Simulation summary

PBE run on CdNiSe₂ (#160) (remark: another spin order may be lower) finished: total magnetic moment = 1.02 μB per formula unit
r²SCAN run on ZrVMo (Imma) finished: total magnetic moment = 0.00 μB per formula unit
PBE run on Cu₂SiSe₃ (#9) finished: total magnetic moment = 0.00 μB per formula unit
PBE run on LuCo₃ (#166) finished: total magnetic moment = 3.7 μB per formula unit
r²SCAN run on Li₄NiCr₃O₈ (#12) (remark: the magnetic order is undecided) finished: total magnetic moment = 4.0 μB per formula unit
r²SCAN run on Zn2Sb3As (P21/c) finished: total magnetic moment = 0.00 μB per formula unit
r²SCANh run on Ca₄AsCl₅ (#12) finished: total magnetic moment = 0.00 μB per formula unit
RPBE run on B20 CoSi finished: total magnetic moment = 0.00 μB per formula unit
B1WC run on Sr₂CuF₆ (#64) finished: total magnetic moment = 1.00 μB per formula unit
r²SCAN run on ZrNbN (#129) finished: total magnetic moment = 0.00 μB per formula unit
r²SCAN+rVV10 run on SnSb2 (P6/mmm) finished: total magnetic moment = 0.00 μB per formula unit
r²SCAN run on TiCoPtZn (F-43m) (remark: not the ground state) finished: total magnetic moment = 1.03 μB per formula unit